crystal	space group	system	functional	remark	change in total magnetization of the cell upon insertion of one H atom [μ_B]
RbPrB12	#225	H interstitial	r2SCAN meta-GGA	4f moments left out	0.00